Calculated properties

GaAs–In₀.₃₁₂₅Al₀.₁₈₇₅Ga₀.₅P heterointerface grown on GaAs(001) | HSE06 + spin-orbit coupling | CBM of In₀.₃₁₂₅Al₀.₁₈₇₅Ga₀.₅P relative to GaAs: 0.250 eV | VBM of GaAs relative to In₀.₃₁₂₅Al₀.₁₈₇₅Ga₀.₅P: 0.530 eV | calculated energy gap of GaAs: 1.304 eV | calculated energy gap of In₀.₃₁₂₅Al₀.₁₈₇₅Ga₀.₅P: 2.084 eV
Al₀.₁₂₅Ga₀.₈₇₅N–In₀.₁₈₇₅Al₀.₂₅Ga₀.₅₆₂₅N heterointerface grown on Al₀.₁₂₅Ga₀.₈₇₅N(10−10) | HSE06 + spin-orbit coupling | CBM of In₀.₁₈₇₅Al₀.₂₅Ga₀.₅₆₂₅N relative to Al₀.₁₂₅Ga₀.₈₇₅N: -0.351 eV | calculated energy gap of Al₀.₁₂₅Ga₀.₈₇₅N: 3.496 eV | calculated energy gap of In₀.₁₈₇₅Al₀.₂₅Ga₀.₅₆₂₅N: 3.095 eV
In₀.₂₅Al₀.₇₅As₀.₃₁₂₅P₀.₆₈₇₅–Ge heterointerface grown on Ge(110) | HSE06 + spin-orbit coupling (remark: this method failed a lab check: barrier for electrons) | CBM of Ge relative to In₀.₂₅Al₀.₇₅As₀.₃₁₂₅P₀.₆₈₇₅: -0.063 eV
In₀.₆₂₅Al₀.₃₇₅As₀.₃₁₂₅P₀.₆₈₇₅–In₀.₆₈₇₅Al₀.₂₅Ga₀.₀₆₂₅As₀.₉₃₇₅P₀.₀₆₂₅ heterointerface grown on InP(001) | HSE06 + spin-orbit coupling | CBM of In₀.₆₈₇₅Al₀.₂₅Ga₀.₀₆₂₅As₀.₉₃₇₅P₀.₀₆₂₅ relative to In₀.₆₂₅Al₀.₃₇₅As₀.₃₁₂₅P₀.₆₈₇₅: -0.426 eV | VBM of In₀.₆₂₅Al₀.₃₇₅As₀.₃₁₂₅P₀.₆₈₇₅ relative to In₀.₆₈₇₅Al₀.₂₅Ga₀.₀₆₂₅As₀.₉₃₇₅P₀.₀₆₂₅: -0.287 eV | calculated energy gap of In₀.₆₂₅Al₀.₃₇₅As₀.₃₁₂₅P₀.₆₈₇₅: 1.685 eV | calculated energy gap of In₀.₆₈₇₅Al₀.₂₅Ga₀.₀₆₂₅As₀.₉₃₇₅P₀.₀₆₂₅: 0.972 eV
Ge–Si₀.₁₈₇₅Ge₀.₈₁₂₅ heterointerface grown on Si(110) | HSE06 + spin-orbit coupling | CBM of Si₀.₁₈₇₅Ge₀.₈₁₂₅ relative to Ge: -0.00990 eV | VBM of Ge relative to Si₀.₁₈₇₅Ge₀.₈₁₂₅: 0.218 eV | calculated energy gap of Ge: 0.173 eV | calculated energy gap of Si₀.₁₈₇₅Ge₀.₈₁₂₅: 0.381 eV
InAs0.0625P0.9375/InAs0.1875P0.8125 on AlAs0.5Sb0.5(001) | HSE06 + spin-orbit coupling | CBM of InAs₀.₁₈₇₅P₀.₈₁₂₅ relative to InAs₀.₀₆₂₅P₀.₉₃₇₅: -0.057 eV | VBM of InAs₀.₀₆₂₅P₀.₉₃₇₅ relative to InAs₀.₁₈₇₅P₀.₈₁₂₅: -0.063 eV | calculated energy gap of InAs₀.₀₆₂₅P₀.₉₃₇₅: 1.279 eV | calculated energy gap of InAs₀.₁₈₇₅P₀.₈₁₂₅: 1.159 eV
InAs/Hg0.4375Zn0.125Mg0.4375Se on InAs(110) | HSE06 + spin-orbit coupling (remark: this method failed a lab check: barrier for electrons) | CBM of Hg₀.₄₃₇₅Zn₀.₁₂₅Mg₀.₄₃₇₅Se relative to InAs: 0.330 eV
In₀.₃₇₅Ga₀.₆₂₅As₀.₈₇₅Sb₀.₁₂₅–Al₀.₆₂₅Ga₀.₃₇₅As₀.₅Sb₀.₅ heterointerface grown on InP(001) | HSE06 + spin-orbit coupling | CBM of Al₀.₆₂₅Ga₀.₃₇₅As₀.₅Sb₀.₅ relative to In₀.₃₇₅Ga₀.₆₂₅As₀.₈₇₅Sb₀.₁₂₅: 0.979 eV | VBM of In₀.₃₇₅Ga₀.₆₂₅As₀.₈₇₅Sb₀.₁₂₅ relative to Al₀.₆₂₅Ga₀.₃₇₅As₀.₅Sb₀.₅: 0.0767 eV | calculated energy gap of In₀.₃₇₅Ga₀.₆₂₅As₀.₈₇₅Sb₀.₁₂₅: 0.502 eV | calculated energy gap of Al₀.₆₂₅Ga₀.₃₇₅As₀.₅Sb₀.₅: 1.56 eV
Al₀.₃₁₂₅Ga₀.₆₈₇₅As₀.₉₃₇₅P₀.₀₆₂₅–AlAs heterointerface grown on AlAs(001) | HSE06 + spin-orbit coupling | CBM of AlAs relative to Al₀.₃₁₂₅Ga₀.₆₈₇₅As₀.₉₃₇₅P₀.₀₆₂₅: -0.141 eV | VBM of Al₀.₃₁₂₅Ga₀.₆₈₇₅As₀.₉₃₇₅P₀.₀₆₂₅ relative to AlAs: 0.395 eV | calculated energy gap of Al₀.₃₁₂₅Ga₀.₆₈₇₅As₀.₉₃₇₅P₀.₀₆₂₅: 1.739 eV | calculated energy gap of AlAs: 1.992 eV
KNbO₃–SrZr₀.₂₅Ti₀.₇₅O₃ heterointerface grown on KNbO₃(001) | a dielectric-dependent hybrid + spin-orbit coupling (remark: this method failed a lab check: barrier for electrons) | CBM of SrZr₀.₂₅Ti₀.₇₅O₃ relative to KNbO₃: 0.707 eV
MgS–MgS₀.₉₃₇₅Te₀.₀₆₂₅ heterointerface grown on MgS₀.₈₇₅Te₀.₁₂₅(001) | HSE06 + spin-orbit coupling | CBM of MgS₀.₉₃₇₅Te₀.₀₆₂₅ relative to MgS: -0.0550 eV | VBM of MgS relative to MgS₀.₉₃₇₅Te₀.₀₆₂₅: -0.744 eV | calculated energy gap of MgS: 4.42 eV | calculated energy gap of MgS₀.₉₃₇₅Te₀.₀₆₂₅: 3.62 eV
ZnSe₀.₆₈₇₅Te₀.₃₁₂₅–Zn₀.₆₂₅Cd₀.₃₇₅S heterointerface grown on GaAs(001) | HSE06 + spin-orbit coupling | CBM of Zn₀.₆₂₅Cd₀.₃₇₅S relative to ZnSe₀.₆₈₇₅Te₀.₃₁₂₅: -0.356 eV | VBM of ZnSe₀.₆₈₇₅Te₀.₃₁₂₅ relative to Zn₀.₆₂₅Cd₀.₃₇₅S: 1.151 eV | calculated energy gap of ZnSe₀.₆₈₇₅Te₀.₃₁₂₅: 1.835 eV | calculated energy gap of Zn₀.₆₂₅Cd₀.₃₇₅S: 2.629 eV